DFT results

Within r2SCAN+rVV10, Cs3Sr2MgBi3 in Cmme, #67 is found to have a unit cell volume of 1629 Å³ and a number of atoms in the cell of 36. TiVS2 in P312 was studied in DFT (PBEsol), where its unit cell volume equals 162.3 Å³ and its number of atoms in the cell equals 12.